First-principles data

We ran r²SCAN on MnIrPt [I4mm, #107] and found that its cell volume V is 85.44 Å³ and its number of atoms in the cell is 6. When GdBO$_{3}$ [Pnma, #62] is calculated with GGA-PBE, the cell volume V is 227.6 Å³ and the number of formula units Z is 4. We ran GGA-PBEsol on AsRhF$_{6}$ [R$\bar{3}$, #148] and found that its cell volume V (hexagonal axes, Z = 3) is 316.7 Å³ and its volume per atom is 13.20 Å³. We ran r²SCAN on Pd4ZnSi [Pnma] and found that its cell volume V is 340.8 Å³, its number of formula units Z is 4 and its volume per atom is 14.20 Å³. We ran r2SCAN+U on KZrTi$_{2}$O$_{6}$ [P2$_{1}$, #4] and found that its cell volume V (Z = 2) is 229.4 Å³. When EuZn [Pnma, #62] is calculated with PET-OMat-S (machine-learned potential), the cell volume V is 223.2 Å³ and the number of formula units Z is 4. We ran PET-OMat-S (machine-learned potential) on bct In and found that its cell volume V (2 atoms) is 54.89 Å³. We ran r²SCAN on Pb$_{6}$SnAs$_{7}$ [R$\bar{3}$, #148] and found that its cell volume V (hexagonal axes) is 1089 Å³, its number of formula units Z is 3 and its volume per atom is 25.94 Å³. We ran GGA-PBEsol on L12 Ni$_{3}$Pd and found that its cell volume V (Z = 1) is 46.12 Å³ and its volume per atom is 11.53 Å³. When Mn$_{3}$Al$_{9}$Si [P6$_{3}$/mmc, #194] is calculated with r²SCAN, the cell volume V (26 atoms) is 370.2 Å³. When Be$_{3}$ZnSe$_{4}$ [P$\bar{4}$3m, #215] is calculated with GFN1-xTB (tight binding), the cell volume V is 149.6 Å³, the number of atoms in the cell is 8 and the volume per atom is 18.70 Å³. When IrNi$_{3}$GeSi$_{3}$ [Pm, #6] is calculated with PET-OMat-S (machine-learned potential), the cell volume V is 105.7 Å³ and the number of formula units Z is 1.